DFT results

Crystal & Symmetry & Functional & Result \\
\hline
C12H10CuN12 & P-1 & r²SCAN+rVV10 & magnetisation μ0M 0.032 T \\
AgBa6As & P-31c & r²SCAN & magnetisation μ0M 0.001 T \\
PuCsSF2 & Cmcm & r²SCAN & magnetisation μ0M 0.47 T; spin polarization P at the Fermi energy 100 % \\
Fe2BaTlCl8 & C2/m & r²SCAN+U+rVV10 & magnetisation μ0M 0.30 T; spin polarization P at the Fermi energy -100 % \\
Au6TiHf & Pmm2 & r²SCAN & magnetisation μ0M 0.033 T; spin polarization P at the Fermi energy -10 % \\
Cr3Co13 & Amm2 & r²SCAN & magnetisation μ0M 1.26 T; spin polarization P at the Fermi energy -66 % \\
Mo3Cr3Ga2 & Pmm2 & r²SCAN & magnetisation μ0M 0.070 T; spin polarization P at the Fermi energy -9 % \\
IrPd8 & I4/mmm & r²SCAN & magnetisation μ0M 0.38 T; spin polarization P at the Fermi energy -50 % \\
Fe5V3B2 & P4/mbm & r²SCAN & magnetisation μ0M 0.13 T; spin polarization P at the Fermi energy 4 % \\
TiV4Mn5 & P4/mmm & r²SCAN & magnetisation μ0M 0.13 T; spin polarization P at the Fermi energy -14 % \\
C12H12Cl4N2O2Pu & P-1 & r²SCAN+rVV10 & magnetisation μ0M 0.058 T \\
VLaF6 & Fm-3m & r²SCAN+U & magnetisation μ0M 0.15 T \\
AmK2P4O12 & I-4 & r²SCAN & magnetisation μ0M 0.29 T \\
RuSc6P2 & P-62m & r²SCAN & magnetisation μ0M 0.19 T; spin polarization P at the Fermi energy 53 % \\
Ce5Mg41 & I4/m & r²SCAN & magnetisation μ0M 0.062 T; spin polarization P at the Fermi energy 15 % \\
NpBa2Se4 & Pbam & r²SCAN+rVV10 & magnetisation μ0M 0.15 T \\
IrAgRbF6 & C2 & r²SCAN & magnetisation μ0M 0.067 T \\
ZnNi9Zr2 & P4/mmm & r²SCAN & magnetisation μ0M 0.095 T; spin polarization P at the Fermi energy -61 % \\
VHfCrO6 & P42nm & r²SCAN+U & magnetisation μ0M 0.36 T \\
CrIrBr6 & C2 & r²SCAN+U+rVV10 & magnetisation μ0M 0.17 T \\
CuNiCo & P4/nmm & r²SCAN & magnetisation μ0M 0.85 T; spin polarization P at the Fermi energy -54 % \\
Zr4EuS8 & R-3m & r²SCAN & magnetisation μ0M 0.24 T; spin polarization P at the Fermi energy 11 % \\
In2CrF8 & C2/m & r²SCAN+U & magnetisation μ0M 0.32 T \\
Cr3P4O16 & Cccm & r²SCAN+U+rVV10 & magnetisation μ0M 0.22 T; spin polarization P at the Fermi energy 100 % \\